{"compound": "NiAl4", "space_group": "I4/mmm", "method": "r²SCAN", "unit-cell volume [Å³]": 143.4, "number of formula units Z": 2}
{"compound": "Ba4PdO6", "space_group": "R-3c", "method": "HSEsol", "conventional cell volume (hexagonal axes, 66 atoms) [Å³]": 1104}
{"compound": "Na2CdSiO4", "space_group": "Pmn2_1", "method": "r²SCAN", "volume of the unit cell (Z = 2) [Å³]": 217.3}
{"compound": "BeP2O6", "space_group": "P6_222", "method": "r²SCAN+rVV10", "volume of the unit cell [Å³]": 628.6, "number of formula units Z": 3}
{"compound": "Co3PdNi2", "space_group": "P3m1", "method": "GGA-PBE", "unit-cell volume (6 atoms) [Å³]": 70.71, "volume per atom [Å³]": 11.79}
{"compound": "Zn7Mg", "space_group": "P-6m2", "method": "GGA-PBE", "cell volume V (8 atoms) [Å³]": 120.3}
{"compound": "PbHgSeTe", "space_group": "Pmm2", "method": "revTPSS", "conventional cell volume (4 atoms) [Å³]": 151.9, "volume per atom [Å³]": 37.99}
{"compound": "CdZnTeSe", "space_group": "Pmm2", "method": "GGA-PBE", "unit cell volume [Å³]": 118.3, "number of formula units Z": 1, "volume per atom [Å³]": 29.59}